First-principles data

At the r²SCAN+rVV10 level, PbAlVO5 in P3_1, #144 shows a unit cell volume of 351.8 Å³ and a number of atoms in the cell of 24.
According to DFT-PBEsol, Sc3SbTe in Pnma, #62 has a unit cell volume (20 atoms) of 468.0 Å³ and a volume per atom of 23.40 Å³.
According to PET-OMAD-S (machine-learned potential), Li8Si in I4/mmm, #139 has a unit cell volume (18 atoms) of 309.1 Å³.
At the DFT-r2SCAN level, T1-phase NaNbO3 shows a unit cell volume (Z = 8) of 470.3 Å³.